Simulation summary

[r2SCAN] Fe2Co3Al (Cmmm): volume = 11.4 Å3/atom